First-principles data

| Compound | Space group | Theory | Remark | net moment m per formula unit [Bohr magnetons] |
|---|---|---|---|---|
| Na$_{2}$Co$_{4}$Zn$_{2}$O$_{7}$ | P4$_{2}$nm | PBE+U | - | 0.00 |
| HoCu2In | Fm-3m | r2SCAN+rVV10 | 4f moments left out | 0.00 |
| CsAc$_{2}$CuSe$_{3}$S | Cmcm | r²SCAN | - | 0.00 |
| BiCrI6 | C2 | r2SCAN+U+rVV10 | - | 3.00 |
| Ca2FeO3Br | P4/nmm | r2SCAN+U | - | 0.00 |
| MnIr$_{3}$ | P6$_{3}$/mmc | r²SCAN | - | 0.00 |
| CrAg$_{3}$ | I4/mmm | GGA-PBEsol | another spin order may be lower | 4.21 |
| Sc$_{16}$W$_{16}$PN$_{47}$ | P1 | r2SCANh | - | 0.00 |